First-principles data

r²SCAN predicts that NaErO2 (sodium erbium oxide) [R-3m, No. 166] has a bulk modulus of 96 GPa.

r²SCAN predicts that K4Hf5O12 (potassium hafnium oxide) [P-3m1, No. 164] has a bulk modulus of 147 GPa.